Computed values

When TiPdB (space group Cmcm) is calculated with r²SCAN, the mass per unit volume is 7.68 g cm⁻³, the energy above the convex hull of competing phases is 75 meV atom⁻¹, the E$_{coh}$ per atom is 5.80 eV per atom and the DOS at the Fermi level is 0.46 per eV per atom.

We ran PBEsol with the coupling to phonons on SrAuBi (space group P63mc) and found that its Sommerfeld coefficient is 0.33 mJ/(mol K²).